{"formula": "LaPdCuGa intermetallic", "sg": "#160", "xc": "DFT (r2SCAN)", "cell volume V (hexagonal axes) [Å³]": 243.1, "number of formula units Z": 3}
{"formula": "ThNi4Be5Si4", "sg": "I4/mcm", "xc": "DFT (r2SCAN)", "volume of the unit cell [Å³]": 646.8, "number of atoms in the cell": 56}
{"formula": "CsCl-type ScAg", "xc": "PBEsol+U", "cell volume V [Å³]": 38.77, "number of formula units Z": 1}
{"formula": "YHgIn intermetallic", "sg": "#186", "xc": "DFT (r2SCAN)", "cell volume [Å³]": 149.0, "number of atoms in the cell": 6, "volume per atom [Å³]": 24.84}
{"formula": "Pr2NiZrO6", "sg": "P21/c", "xc": "r2SCAN+U", "volume of the conventional unit cell [Å³]": 260.2, "number of formula units Z": 2, "volume per atom [Å³]": 13.01}
{"formula": "Ti5Mn3In", "sg": "Imm2", "xc": "MACE-MPA-0 (machine-learned potential)", "volume of the unit cell [Å³]": 270.5, "number of atoms in the cell": 18}
{"formula": "Sc4InAl intermetallic", "sg": "#187", "xc": "HSE12", "volume of the conventional unit cell (6 atoms) [Å³]": 133.2}
{"formula": "Ni2In-type Mn2Sn", "xc": "SevenNet-l3i5 (machine-learned potential)", "volume of the unit cell [Å³]": 96.66, "number of atoms in the cell": 6}
{"formula": "Si2CSn", "sg": "#25", "xc": "optB88-vdW", "volume of the unit cell (4 atoms) [Å³]": 71.47}
{"formula": "Sr4ZnIn intermetallic", "sg": "#123", "xc": "MACE-MPA-0 (machine-learned potential)", "volume of the conventional unit cell (Z = 1) [Å³]": 235.4}
{"formula": "AuZn2AlPo4", "sg": "#121", "xc": "r2SCAN+rVV10", "unit cell volume [Å³]": 512.2, "number of atoms in the cell": 16}
{"formula": "thallium tin fluoride TlSnF6", "sg": "#148", "xc": "DFT (r2SCAN)", "cell volume (hexagonal axes, 24 atoms) [Å³]": 389.5, "volume per atom [Å³]": 16.23}